Simulation summary

When NbPt3 (space group #139) is calculated with PBEsol+DMFT, the maximum long-time d-shell magnetic moment in the paramagnetic phase is 0.114 μ_B, the largest equal-time local magnetic moment of any d shell is 1.706 μ_B and the mass enhancement m*/m is 1.062.